First-principles data

Crystal	Symmetry	Case	Theory	Remark	Surface G₀W₀ ionisation potential (IP) [eV]	Surface G0W0 electron affinity [eV]
SnGeO4	Cmmm	(110)-oriented surface	band alignment in G0W0 (on r2SCAN's bands)	from the mean of two faces 0.4 eV apart; about 0.7 eV less on a face of like energy	9.64	6.09